| formula | symmetry | system | functional | remark | result |
|---|---|---|---|---|---|
| Zn7Cu | No. 69 | -4.5% (010) biaxial strain, out-of-plane dimension fixed | PBEsol | - | energy relative to the unstrained cell 43.35 meV/atom; mean in-plane stress, positive in tension -13.07 GPa |
| CoPtNi6Si8 | No. 6 | ε_biax = -1% in the (001) plane | PET-OMat-S (machine-learned potential) | - | energy relative to the unstrained cell 1.745 meV/atom; mean in-plane stress, positive in tension -2.235 GPa |
| W2MoCo3 | No. 25 | ε_biax = -1.2% in the (010) plane | HSE06 | - | energy relative to the unstrained cell 4.382 meV/atom; mean in-plane stress, positive in tension -4.396 GPa |
| AlAu3O6 | No. 12 | -1% strain applied along the [010] axis | r2SCAN | - | energy relative to the unstrained cell 0.998 meV/atom; uniaxial stress, positive in tension -2.395 GPa |
| YbNi2As2 | No. 139 | ε_biax = +1% in the (100) plane | PBEsol | - | energy relative to the unstrained cell 2.089 meV/atom; mean in-plane stress, positive in tension 2.124 GPa |
| Ta9Sn2Pb | C2/m | -3.6% biaxial strain in the (100) plane, other dimensions held | PET-OMAD-S (machine-learned potential) | - | energy relative to the unstrained cell 68.44 meV/atom; mean in-plane stress, positive in tension -18.09 GPa |
| open-framework Si (Si24) | No. 63 | ε_biax = -1% in the (010) plane | PBEsol | - | energy relative to the unstrained cell 2.387 meV/atom; mean in-plane stress, positive in tension -1.748 GPa |
| Na2Ga2OSe3 | No. 5 | +1% strain applied along the [010] axis | PBEsol | - | energy relative to the unstrained cell 0.278 meV/atom; uniaxial stress, positive in tension 0.408 GPa |
| ScGaAl2N4 | No. 156 | -1.5% strain applied along the [0001] axis | LDA | - | energy relative to the unstrained cell 1.982 meV/atom; uniaxial stress, positive in tension -3.528 GPa |
| LuGaB2O6 | R-3 | +1.5% biaxial strain in the (0001) plane | SevenNet-0 (machine-learned potential) | - | energy relative to the unstrained cell 4.797 meV/atom; mean in-plane stress, positive in tension 5.043 GPa |
| Ge2S3Te | - | sheet, -1.6% in-plane biaxial strain | PBEsol | doubtful | energy relative to the unstrained cell 6.691 meV/atom |
| Ir2Bi5O12 | No. 12 | strained +0.75% in shear between [001] and [010] | MACE-MPA-0 (machine-learned potential) | - | energy relative to the unstrained cell 0.092 meV/atom; shear stress 0.258 GPa |
| B8 MgTe | - | -0.5% strain applied along the [1-100] axis | MACE-MPA-0+D3(BJ) (machine-learned potential) | - | energy relative to the unstrained cell 0.128 meV/atom; uniaxial stress, positive in tension -0.330 GPa |
| rutile SnO2 | - | +0.8% strain applied along the [110] axis | PBEsol | - | energy relative to the unstrained cell 0.709 meV/atom; uniaxial stress, positive in tension 2.615 GPa |
| GaGeO3 | No. 162 | -2.4% strain applied along the [11-20] axis | PBEsol | - | energy relative to the unstrained cell 4.762 meV/atom; uniaxial stress, positive in tension -5.004 GPa |
| SnSi3 | No. 8 | ε_biax = +3% in the (001) plane | LDA | - | energy relative to the unstrained cell 19.28 meV/atom; mean in-plane stress, positive in tension 4.416 GPa |
| GeSbSe3 | No. 148 | +1% strain applied along the [1-100] axis | r²SCAN+D3(BJ) | - | energy relative to the unstrained cell 0.500 meV/atom; uniaxial stress, positive in tension 0.592 GPa |
| Ba2AgAuSb2 | No. 7 | +0.5% strain applied along the [100] axis | r2SCAN | - | energy relative to the unstrained cell 0.132 meV/atom; uniaxial stress, positive in tension 0.267 GPa |
| rock-salt NbC | - | strained +1.8% in shear between [110] and [001] | MEAM (force field) | - | energy relative to the unstrained cell 2.073 meV/atom; shear stress 3.108 GPa |
| NaYIn2Br6 | No. 146 | strained +5.4% in shear between [0001] and [11-20] | r2SCAN | - | energy relative to the unstrained cell 2.172 meV/atom; shear stress 0.365 GPa |
| Sr2AsBr | No. 166 | ε_biax = +3.6% in the (0001) plane | PET-OMAD-S (machine-learned potential) | - | energy relative to the unstrained cell 15.16 meV/atom; mean in-plane stress, positive in tension 2.095 GPa |
| Ag2In2SeS3 | C2 | +1.5% biaxial strain in the (001) plane, other dimensions held | r2SCAN | - | energy relative to the unstrained cell 4.180 meV/atom; mean in-plane stress, positive in tension 1.704 GPa |
| Mg3ZnSe4 | No. 38 | +2% (010) biaxial strain, out-of-plane dimension fixed | optPBE-vdW | - | energy relative to the unstrained cell 6.723 meV/atom; mean in-plane stress, positive in tension 1.938 GPa |
| WC-type ZrTe | - | -1.5% strain applied along the [11-20] axis | CHGNet 0.3.0 (machine-learned potential) | doubtful: it relaxed to a cell whose proportions differ from the given one's by over 8% | energy relative to the unstrained cell 1.198 meV/atom; uniaxial stress, positive in tension -0.976 GPa |
| Rb3KI4 | No. 65 | ε_biax = -2% in the (001) plane | SCAN+rVV10 | - | energy relative to the unstrained cell 2.921 meV/atom; mean in-plane stress, positive in tension -0.499 GPa |
| rock-salt ZnO | No. 225 | ε_biax = +1.5% in the (110) plane | rigid-ion Morse (force field) | - | energy relative to the unstrained cell 4.764 meV/atom; mean in-plane stress, positive in tension 5.493 GPa |
| Al3N2P | Imm2 | +1.6% biaxial strain in the (001) plane | LDA | - | energy relative to the unstrained cell 3.772 meV/atom; mean in-plane stress, positive in tension 2.873 GPa |
| FePt2Ni | No. 123 | +1.5% (001) biaxial strain, out-of-plane dimension fixed | EAM (force field) | - | energy relative to the unstrained cell 8.007 meV/atom; mean in-plane stress, positive in tension 6.551 GPa |
| La2MnCoSi6 | No. 38 | ε_biax = -1.5% in the (001) plane | MACE-MPA-0 (machine-learned potential) | - | energy relative to the unstrained cell 4.467 meV/atom; mean in-plane stress, positive in tension -2.841 GPa |
| HfCr2TiN2 | No. 6 | strained +1.5% in shear between [100] and [010] | MACE-MPA-0 (machine-learned potential) | - | energy relative to the unstrained cell 0.841 meV/atom; shear stress 1.519 GPa |
| CaAl2Te4 | No. 125 | ε_biax = +1% in the (001) plane | PBEsol | - | energy relative to the unstrained cell 1.102 meV/atom; mean in-plane stress, positive in tension 0.571 GPa |
| chalcopyrite GaAlN2 | - | +2.4% (100) biaxial strain, out-of-plane dimension fixed | PBEsol | - | energy relative to the unstrained cell 15.30 meV/atom; mean in-plane stress, positive in tension 9.416 GPa |